DFT results

Within r²SCAN, N2SiSr (No. 14) is found to have a volume of the unit cell of 220.3 Å³ and a number of formula units Z of 4.

Within MACE-MPA-0 (machine-learned potential), AlC (P63/mmc) is found to have a volume of the unit cell (Z = 2) of 45.07 Å³ and a volume per atom of 11.27 Å³.

Within HSE, Zr4Pt4SnGeSi2 (Pm) is found to have a volume of the unit cell of 235.4 Å³ and a number of atoms in the cell of 12.

BaYZn (No. 123) was studied in r2SCAN+SOC, where its volume of the unit cell (Z = 2) equals 200.3 Å³ and its volume per atom equals 33.38 Å³.

BaBiPo8 (No. 166) was studied in r2SCAN+rVV10, where its volume of the unit cell (hexagonal axes, Z = 3) equals 1152 Å³ and its volume per atom equals 38.39 Å³.

Within r²SCAN, S3V2 (No. 2) is found to have a volume of the unit cell (Z = 4) of 344.6 Å³.

Within r2SCAN+U, Bi4O12Ti3 (No. 148) is found to have a volume of the unit cell (hexagonal axes, Z = 3) of 689.7 Å³.

Within r²SCAN, L12 Co3Ta is found to have a volume of the unit cell (Z = 1) of 47.28 Å³.

BiS2Tl (No. 166) was studied in WC, where its volume of the unit cell (hexagonal axes, 12 atoms) equals 312.6 Å³.

N4YZr3 (No. 65) was studied in r²SCAN, where its volume of the unit cell equals 201.3 Å³, its number of atoms in the cell equals 16 and its volume per atom equals 12.58 Å³.

Within HSE, half-Heusler LiMgSb is found to have a volume of the unit cell (12 atoms) of 291.5 Å³.

CuPtS2Sb (No. 36) was studied in r²SCAN, where its volume of the unit cell equals 382.6 Å³ and its number of atoms in the cell equals 20.

Within DFT-LDA, YNbO4 (Cmmm) is found to have a volume of the unit cell of 154.0 Å³ and a number of atoms in the cell of 12.

Within r²SCAN, Cs2HoNaS3 (No. 12) is found to have a volume of the unit cell (28 atoms) of 987.3 Å³ and a volume per atom of 35.26 Å³.

Within r²SCAN, MgRh2V (No. 225) is found to have a volume of the unit cell of 225.0 Å³ and a number of formula units Z of 4.

Cr2O3 (R-3c) was studied in r2SCAN+U+rVV10, where its volume of the unit cell (hexagonal axes, 30 atoms) equals 289.2 Å³.

C34Ti21W28 (No. 146) was studied in r²SCAN, where its volume of the unit cell (hexagonal axes, Z = 3) equals 2816 Å³.

Within r²SCAN, Cu2GeHgSe2Te2 (No. 38) is found to have a volume of the unit cell of 829.8 Å³ and a number of formula units Z of 4.

Within PET-OMat-S (machine-learned potential), AgDyTe2 (No. 113) is found to have a volume of the unit cell (Z = 2) of 238.3 Å³ and a volume per atom of 29.79 Å³.

FePtNi2 (Pmmm) was studied in PET-OMat-S (machine-learned potential), where its volume of the unit cell equals 49.59 Å³ and its number of atoms in the cell equals 4.

GeHf4O16Si2Sn (No. 115) was studied in MACE-MPA-0 (machine-learned potential), where its volume of the unit cell equals 285.0 Å³, its number of formula units Z equals 1 and its volume per atom equals 11.88 Å³.

AsBe2BiK2 (No. 187) was studied in PET-OMAD-S (machine-learned potential), where its volume of the unit cell equals 153.0 Å³ and its number of atoms in the cell equals 6.

Within r²SCAN, Bi7Ga2O11 (Aem2) is found to have a volume of the unit cell (80 atoms) of 1370 Å³ and a volume per atom of 17.12 Å³.

Within GGA-PBEsol, Ir2ZnZr (I4/mmm) is found to have a volume of the unit cell (8 atoms) of 123.1 Å³.

Within r²SCAN, Ba4Ga6PbPt4Sn (No. 1) is found to have a volume of the unit cell (Z = 1) of 398.2 Å³ and a volume per atom of 24.89 Å³.

Hf5InSc3 (No. 42) was studied in HSE, where its volume of the unit cell equals 826.8 Å³, its number of atoms in the cell equals 36 and its volume per atom equals 22.97 Å³.

Within DFT-LDA, Cd6SeTe5 (No. 156) is found to have a volume of the unit cell of 390.5 Å³ and a number of formula units Z of 1.

ClErF2 (No. 136) was studied in r²SCAN, where its volume of the unit cell equals 331.2 Å³ and its number of formula units Z equals 4.

Within r²SCAN, RbAuS3 (C2/c) is found to have a volume of the unit cell of 570.6 Å³, a number of atoms in the cell of 20 and a volume per atom of 28.53 Å³.

SrCa3Ti3VN8 (P21/m) was studied in r²SCAN, where its volume of the unit cell (32 atoms) equals 432.0 Å³.

Within PET-MAD-S 1.6 (machine-learned potential), Hf5N8Si (No. 82) is found to have a volume of the unit cell of 358.5 Å³ and a number of formula units Z of 2.

Within GGA-PBEsol, Ge2NiPd (No. 11) is found to have a volume of the unit cell of 115.9 Å³, a number of formula units Z of 2 and a volume per atom of 14.49 Å³.